DFT results

Q: What does PBEsol+D3(BJ) give for CsICl6 (R-3)?
A: The unit cell volume (hexagonal axes) is 669.1 Å³, the number of formula units Z is 3 and the volume per atom is 27.88 Å³.